## MgCd2Se3 in No. 44
a fit to the RPA's screening (on r2SCAN's bands) results
inverse screening length: 1.16 Å⁻¹

## CuGe2N3 in Cmc21
a fit to the RPA's screening (on r2SCAN's bands) results
inverse screening length: 1.39 Å⁻¹

## LiAl2PS2 in No. 119
a fit to the RPA's screening (on r2SCAN's bands) results
inverse screening length: 1.21 Å⁻¹